First-principles data

| crystal | symmetry | theory | remark | net magnetic moment [μB per formula unit] |
|---|---|---|---|---|
| manganese vanadium tin selenide (MnVSn2Se8) | P-1 | rVV10 | not the ground state; doubtful: it relaxed to a cell whose proportions differ from the given one's by over 8% | 3.66 |